| crystal | space group | theory | remark | net magnetic moment [μB/formula unit] |
|---|---|---|---|---|
| orthorhombic cerium monosilicide (CeSi) | No. 62 | r2SCAN+D4 | in its own antiferromagnetic order | 0.00 |
| cubic CoFe₅Ge₂ | No. 224 | r²SCAN | - | 13.41 |
| rhombohedral germanium tetrahydride (GeH₄) | No. 146 | r2SCAN+rVV10 | - | 0.00 |
| Tl3PO4 | P63 | r²SCAN | - | 0.00 |
| LiBiO3 | Pccn | r2SCANh | - | 0.00 |
| tetragonal Ga₅Li₂ | No. 123 | r²SCAN | - | 0.00 |
| MnCoNiIn | F-43m | HSE | - | 5.92 |
| tetragonal Mg₂MnS₃ | No. 119 | HSE | - | 0.00 |
| monoclinic GeLi₂MnO₄ | No. 7 | r²SCAN | - | 0.00 |
| tetragonal GdLiMg₂ | No. 139 | r²SCAN | - | 0.00 |
| triclinic FFeN₇₀W₄ | No. 1 | r2SCAN+rVV10 | the magnetic order is undecided | 5.00 |
| monoclinic As₂CePd₃ | No. 12 | r²SCAN | the magnetic order is undecided | 0.00 |
| trigonal Ba₇O₄₈PbRu₁₆ | No. 162 | r²SCAN | - | 0.00 |
| C26H38N4NiO4 | P-1 | r2SCAN+rVV10 | - | 2.00 |
| tetragonal KNi₆O₁₂ | No. 87 | r²SCAN | - | 1.00 |
| Hf2WTiO8 | Immm | HSE | another spin order may be lower | 2.00 |